DFT results

We ran PBEsol on PbFe2HfO6 (space group Pmn2_1) (remark: not the ground state; doubtful) and found that its conventional cell volume (20 atoms) is 218.5 Å³. When Hg2Zn3Se4Te (space group Imm2) is calculated with PBEsol, the conventional cell volume is 519.3 Å³, the number of formula units Z is 2 and the volume per atom is 25.96 Å³. When KAuO2 (space group Cmcm) is calculated with PBE, the conventional cell volume is 329.5 Å³ and the number of atoms in the cell is 16. When layered hexagonal ScN is calculated with PBEsol, the conventional cell volume is 52.54 Å³ and the number of formula units Z is 2. We ran PET-MAD-S 1.6 (machine-learned potential) on KRb2Pb2Cl8 (space group P-1) and found that its conventional cell volume is 554.0 Å³ and its number of formula units Z is 1. We ran r2SCAN+rVV10 on Ag2InSbO6 (space group Fmmm) and found that its conventional cell volume is 516.4 Å³ and its number of formula units Z is 4. When KAgMgCl4 (space group P2_1/m) is calculated with r2SCAN+rVV10, the conventional cell volume is 356.9 Å³ and the number of formula units Z is 2. When Ag2MnO3 (space group C2/m) is calculated with PBE, the conventional cell volume is 308.6 Å³, the number of atoms in the cell is 24 and the volume per atom is 12.86 Å³. We ran PET-OMat-S (machine-learned potential) on Sn4SSe3 (space group Cmmm) and found that its conventional cell volume is 433.2 Å³, its number of formula units Z is 2 and its volume per atom is 27.07 Å³. We ran r2SCAN on 2H-AlP and found that its conventional cell volume (Z = 2) is 82.28 Å³ and its volume per atom is 20.57 Å³. We ran HSE06 on Ca2GaSnN3 (space group Pnma) and found that its conventional cell volume is 415.0 Å³, its number of atoms in the cell is 28 and its volume per atom is 14.82 Å³. When Pd5Se2 (space group C2/c) is calculated with r2SCAN, the conventional cell volume (28 atoms) is 459.8 Å³ and the volume per atom is 16.42 Å³.